First-principles data

DFT (LDA) gives LaZrNbO6 (P312, #149) a volume of 13.8 Å³/atom. DFT (LDA) predicts that SrAl2Si2O8 (P-3) (on the lattice of BaAl2Si2O8) has a theoretical smallest direct gap of 4.703 eV.